At the r2SCAN+D3(BJ) level, C₄H₄GaI₃N₂ (P1̄, no. 2) shows a volume of the conventional unit cell of 545.6 Å³, a number of formula units Z of 2 and a volume per atom of 19.49 Å³.
According to DFT-r2SCAN, InMg₃ (R3̄m, no. 166) has a conventional cell volume (hexagonal axes, Z = 12) of 1065 Å³.
According to DFT-PBEsol, Ru4AlSn3 (Im-3m) has a cell volume (Z = 2) of 247.9 Å³.
According to DFT-PBE, Cu6S2HCl (C2) has a unit cell volume (20 atoms) of 294.5 Å³.
According to PET-MAD-S 1.6 (machine-learned potential), antifluorite Li₂Se has a volume of the unit cell (Z = 4) of 214.4 Å³ and a volume per atom of 17.86 Å³.
At the PET-OMAD-S (machine-learned potential) level, AlInY₂N₄ (P2/m, no. 10) shows a cell volume of 98.72 Å³ and a number of formula units Z of 1.
At the DFT-PBEsol level, Na2NiGeO4 (P-3m1) shows a unit-cell volume of 101.2 Å³ and a number of formula units Z of 1.
According to PET-OMAD-S (machine-learned potential), Al₂PtIr (Cmme, no. 67) has a unit cell volume of 226.3 Å³ and a number of formula units Z of 4.
According to r2SCAN+SOC, Sn₂InAg (P4/mmm, no. 123) has a conventional cell volume (Z = 1) of 97.25 Å³ and a volume per atom of 24.31 Å³.
At the MACE-MPA-0 (machine-learned potential) level, MnCd₂PN₄ (Fmm2, no. 42) shows a volume of the conventional unit cell of 411.8 Å³ and a number of formula units Z of 4.
According to DFT-PBEsol, HfAgScS₄ (Imma, no. 74) has a unit-cell volume of 591.4 Å³, a number of atoms in the cell of 28 and a volume per atom of 21.12 Å³.
At the DFT-HSE06 level, HfSr₂Se₄ (I4/mmm, no. 139) shows a unit-cell volume (Z = 2) of 410.2 Å³.
According to DFT-PBEsol, Ru5Ir (P-6m2) has a volume of the conventional unit cell (Z = 1) of 80.66 Å³.
According to N12, AlZnCa (C2/m, no. 12) has a cell volume V (Z = 4) of 250.1 Å³ and a volume per atom of 20.84 Å³.
According to r2SCAN+D3(BJ), stishovite (SiO₂) (P4₂/mnm, no. 136) has a unit cell volume (Z = 2) of 46.39 Å³ and a volume per atom of 7.732 Å³.
At the GFN1-xTB (tight binding) level, PbSi₅C₆ (P31m, no. 157) shows a conventional cell volume of 144.6 Å³, a number of atoms in the cell of 12 and a volume per atom of 12.05 Å³.
According to AM05, CuAgZr (I4mm, no. 107) has a volume of the conventional unit cell (Z = 2) of 99.83 Å³.
According to DFT-r2SCAN, MoAu3 (P63/mmc) has a unit cell volume (8 atoms) of 136.6 Å³.
At the DFT (LDA) level, PtSnSSe₃ (Pm, no. 6) shows a cell volume V of 254.9 Å³ and a number of atoms in the cell of 12.
At the r2SCAN+rVV10 level, ordered Cd₂I₂.₅Cl₀.₅ (P3m1, no. 156) shows a volume of the unit cell (10 atoms) of 344.3 Å³ and a volume per atom of 34.43 Å³.
At the BEEF-vdW level, GaSiP (Cm, no. 8) shows a unit cell volume of 249.3 Å³ and a number of atoms in the cell of 12.
At the r2SCAN+D3(BJ)+SOC level, Nb2Ru3Al (P4/mmm) shows a unit-cell volume (Z = 1) of 88.64 Å³.
At the DFT-HSE06 level, MnPt4Cu3 (Pmmm) shows a volume of the conventional unit cell of 112.0 Å³ and a number of atoms in the cell of 8.
At the PET-MAD-S 1.6 (machine-learned potential) level, PdTa₂ (Fmmm, no. 69) shows a unit cell volume (Z = 4) of 200.9 Å³.